DFT results

When Ag3Au (Pmmn) is calculated with r²SCAN, the reflectance (450 nm) is 70 %, the reflectance (550 nm) is 89 %, the reflectance (633 nm) is 91 % and the reflectance (650 nm) is 91 %.
We ran r²SCAN+rVV10 shifted to the HSE06 gap on Br6Hg3Se2Zr (No. 14) and found that its onset of direct absorption at 1 per μm is 3.27 eV, its computed onset above band gap is 0.23 eV, its onset of direct absorption at 10 per μm is 3.56 eV, its direct absorption at 589 nm is 0.00 per μm and its efficiency of an ideal solar cell 0.5 μm thick by direct absorption is 2.2 %.
We ran Boltzmann equation in r²SCAN on BCr3O6 (No. 62) (remark: without scattering by spins) and found that its ratio of the best direction's lattice thermal conductivity to the worst's at 300 K by the Boltzmann equation in r2SCAN is 1.10, its lattice thermal conductivity in r2SCAN at 300 K in the worst direction is 32.67 W/(m K) and its mean lattice thermal conductivity at 300 K by the Boltzmann equation in r2SCAN is 34.03 W/(m K).
When the hexagonal Al5C3N(0001)/cubic PbTiO3(100) interface is calculated with r²SCAN+rVV10, the work of separation is 1.62 J/m², the shortest distance across is 1.90 Å and the interface dipole is 0.00 eV.